Simulation summary

Within AMSET without the carriers' screening of phonons (r2SCAN's bands fitted to HSE06's, with spin-orbit coupling), tetragonal BaCu2O2 (I41/amd) (temperature: 300, bands: hse06, carriers: holes, doping: 19) is found to have a S (AMSET, p = 10¹⁹ cm⁻³, T = 300 K) of 358 μV K⁻¹, a maximum p-type power factor at 300 K from AMSET of 1.1 μW/(cm K²), a maximum p-type power factor along the best axis at 300 K from AMSET of 2.5 μW/(cm K²), a best-to-worst-axis S²σ ratio at 300 K from AMSET, at the hole concentration that maximises the best-axis S²σ of 5.6 and a figure of merit zT at 300 K and optimal hole doping, using an assumed value of κl of 0.03.